Calculated properties

When Ag5Au5Sn2 in C2/m is calculated with r²SCAN, the formation energy is -0.04 eV per atom.

We ran r²SCAN on ullmannite-type IrSbSe and found that its volume is 20.1 Å³ per atom.

When Cu30Si2H in P4/mmm (no spin) is calculated with r²SCAN, the density is 8.81 g/cm³, the cohesive energy is 3.90 eV/atom and the states at Fermi level is 0.286 per eV per atom.

We ran r²SCAN on TlSrIO6 in P-31c and found that its formation energy is -1.21 eV per atom.